1. Tb2Ir3Cu (R-3m): r²SCAN cell volume V (hexagonal axes, Z = 3) 312.5 Å³, volume per atom 17.36 Å³
2. Rb7Na3Er4GeF24 (R3): r2SCAN+rVV10 conventional cell volume (hexagonal axes) 2003 Å³, number of atoms in the cell 117
3. K4OBrI (I4mm, no. 107): SevenNet-0 (machine-learned potential) conventional cell volume (Z = 2) 481.9 Å³, volume per atom 34.42 Å³
4. Ti2Nb3N5 (C2/m, no. 12): r²SCAN volume of the conventional unit cell (Z = 2) 205.0 Å³
5. NbW5 (Cmmm, no. 65): r²SCAN unit-cell volume 194.3 Å³, number of atoms in the cell 12, volume per atom 16.19 Å³
6. SrPdIn3 (I4mm): r²SCAN cell volume 257.3 Å³, number of atoms in the cell 10, volume per atom 25.73 Å³
7. Zn5SeTe4 (R3m, no. 160): Stillinger-Weber (force field) volume of the conventional unit cell (hexagonal axes) 816.0 Å³, number of formula units Z 3, volume per atom 27.20 Å³
8. Ba4Ti11O26 (P1, no. 1): r²SCAN unit cell volume (Z = 1) 534.2 Å³